Simulation summary

compound & symmetry & functional & mode-averaged phonon linewidth normalized by frequency at 300 K in r2SCAN with a Hubbard U correction [%] \\
\hline
copper(III) oxide & R-3c & Boltzmann equation in r2SCAN+U & 0.8 \\
nickel oxide (Ni9O14) & R3 & Boltzmann equation in r2SCAN+U & 0.8 \\